r2SCAN run on IrTi4N3 in P6_3/mmc finished: unit-cell volume (16 atoms) = 174.4 Å³
PBEsol run on Al5Cu2RuAgNi in Cm finished: unit-cell volume (Z = 2) = 284.9 Å³
r2SCAN run on NaGeS2 in P-1 finished: unit-cell volume (Z = 6) = 591.1 Å³
r2SCAN run on Bi2Pb2Mn4Ba3 in I4/mmm finished: unit-cell volume = 689.7 Å³, number of formula units Z = 2
PBEsol run on Li5PS4Cl2 in Amm2 finished: unit-cell volume = 433.2 Å³, number of formula units Z = 2
PBEsol run on Ga3AlIn2P6 in P1 finished: unit-cell volume = 261.4 Å³, number of atoms in the cell = 12, volume per atom = 21.78 Å³
r2SCAN run on LaNaK2F6 in I4/m finished: unit-cell volume = 350.1 Å³, number of atoms in the cell = 20
r2SCAN run on Pt3Ir3Zr2 in P4mm finished: unit-cell volume = 253.4 Å³, number of formula units Z = 2
r2SCAN+D3(BJ) run on ZnTe (zinc telluride) in C2/m finished: unit-cell volume (8 atoms) = 222.9 Å³
PBE run on LiNbO3-type zinc metagermanate in R3c finished: unit-cell volume (hexagonal axes, 30 atoms) = 298.8 Å³
r2SCAN run on CdAgPS4 in C2 finished: unit-cell volume (Z = 2) = 342.0 Å³
LDA run on FeGeSiO6 in P2 finished: unit-cell volume = 143.1 Å³, number of formula units Z = 1, volume per atom = 15.90 Å³
optB86b-vdW run on AlInPAs in P3m1 finished: unit-cell volume = 97.89 Å³, number of formula units Z = 1
optB88-vdW run on WTi2C2 in R3m finished: unit-cell volume (hexagonal axes, 15 atoms) = 175.9 Å³, volume per atom = 11.73 Å³
r2SCAN run on AgY3Mg2 in P4/mmm finished: unit-cell volume (6 atoms) = 157.6 Å³, volume per atom = 26.27 Å³
r2SCAN+rVV10 run on TiCu2Rb2S4 in P4_2/mcm finished: unit-cell volume = 405.4 Å³, number of formula units Z = 2
PBEsol+U run on YI3 (yttrium iodide) in P6_3/m finished: unit-cell volume (8 atoms) = 324.9 Å³
r2SCAN run on GeSiO4 in C2 finished: unit-cell volume = 371.6 Å³, number of formula units Z = 4
r2SCAN run on Rh7Hf4Si6 in Im-3m finished: unit-cell volume = 511.0 Å³, number of formula units Z = 2
HSE06 run on Sr3Al3Ge2NbO14 in P321 finished: unit-cell volume = 303.2 Å³, number of formula units Z = 1
PBEsol run on Mg2Zn5STe6 in Cm finished: unit-cell volume = 782.9 Å³, number of formula units Z = 2
r2SCAN run on Ni9NbY2 in P4/mmm finished: unit-cell volume (12 atoms) = 159.4 Å³
PBEsol run on NiPtFe4 in P2/m finished: unit-cell volume = 71.17 Å³, number of formula units Z = 1, volume per atom = 11.86 Å³
SCAN+rVV10 run on RbLi2BiBr6 in R-3 finished: unit-cell volume (hexagonal axes, 30 atoms) = 1017 Å³